Calculated properties

HSE06 gives N_i in orthorhombic magnesium silicon nitride [Pna2_1] a (-1/-3) defect level above the top of the valence band of 5.13 eV and a (-1/-3) defect level below the bottom of the conduction band of 0.40 eV.
r2SCAN+rVV10 gives Ga2MgSe2S2 [R-3m] (at T = 300 K) a force from third-order IFCs as % of that from second-order IFCs at classical thermal displacements of 18, a four-phonon percentage of the total scattering rate of heat-carrying phonons of 8 and a percentage of κ_lat carried by phonon coherences of 1.
HSE06 predicts that In2Sc2P3F3 [C2] has a shortest P–neighbor distance in the first coordination shell of 2.441 Å and a maximum first-shell bond length around phosphorus of 2.703 Å.
LDA predicts that Au3PSe4 [I-42m] has a ΔEf of 0.10 eV per atom.
r2SCAN predicts that Pt4Si3Ge [Pm] (-3% [001] uniaxial strain) has a lowest ω_opt(Γ) (< 0 if imaginary) of -33.26 cm^-1.
r2SCAN+U gives Ac3Al2MoO9 [P-3m1] a modulus of the Mo atomic spin moment with SO coupling of 1.63 Bohr magnetons.
revPBE gives Bi4Ge3O12 [I-43d] an elastic tensor component C33 of 84.1 GPa, an elastic tensor component C44 of 35.7 GPa and an elastic tensor component C66 of 35.7 GPa. When it is measured, the C44 is 43.6 GPa (single crystal, 298 K).
HSE06 + SOC gives conduction-band electrons in Zn4SeS3 [R3m] a 600 K Seebeck coefficient when doped to 1e+18 carriers per cubic centimeter of -370 uV/K, a 600 K Seebeck coefficient when doped to 1e+19 carriers per cubic centimeter of -184 uV/K and a 600 K Seebeck coefficient when doped to 1e+20 carriers per cubic centimeter of -56 uV/K.
r2SCAN predicts that K4In2Si8O21 [P21/c] has an occupation n_3p per K atom of 6.0, a barycentre of the filled part of the K 3p band referenced to the valence band edge Ev of -11.02 eV, an occupation n_5s per In atom of 0.5, a barycentre of the filled part of the In 5s band referenced to the valence band edge Ev of -5.01 eV, an occupation n_5p per In atom of 0.7 and a barycentre of the filled part of the In 5p band referenced to the valence band edge Ev of -3.19 eV.
r2SCAN+D3(BJ) gives CSe2 (carbon diselenide) [Cmce] (at 4 GPa) an a of 5.839 Å, a b lattice parameter of 5.313 Å, a unit-cell parameter c of 8.642 Å, a crystallographic density Dx of 4.211 g cm⁻³, a mean nearest-neighbour distance of 1.690 Å and a Se-site bond distance averaged over the first neighbor shell of 1.690 Å.
r2SCAN+rVV10 gives AgYPo2 [P-42_1m] an energy above the ground-state hull of 39 meV/atom, a cohesive energy of 3.91 eV per atom, a crystallographic density Dx of 8.17 g cm⁻³ and a formation energy with SOC of -0.711 eV per atom.
PBEsol+D3(BJ)-ATM predicts that Nb2C (diniobium carbide) [P-3m1] has a ΔEf of -0.54 eV per atom. In experiments on Nb2C (α, orthorhombic), the formation enthalpy is -186.3 kJ/mol, or -0.6436 eV/atom.
r2SCAN gives Pt6FeTi [P4/mmm] a Vzz(Ti) of -0.17 ×10²¹ V/m², an EFG asymmetry parameter η at the Ti site of 0.17, a modulus of the titanium nuclear quadrupole coupling e²Qq/h of 1.02 MHz, a highest ν_NQR(Ti) of 0.217 MHz, a Vzz(Fe) of 0.79 ×10²¹ V/m² and an EFG asymmetry parameter η at the Fe site of 0.66.
r2SCAN predicts that TaPtGa [P63/mmc] has an interband part of Im ε(ω) at a photon energy of 3 eV of 17 and an interband part of Im ε(ω) at a photon energy of 5 eV of 9.9.
r2SCAN predicts that Hf2S (dihafnium sulfide) [P-3m1] has a mean interband ε″ (800–2500 nm) of 22.
HSE06 gives neutral V_Si (site 2 of 4) in TaSi2C3 [Cm] (36-atom simulation cell) a N(E) within ~0.4 eV of EF of 0.136 states/eV per atom.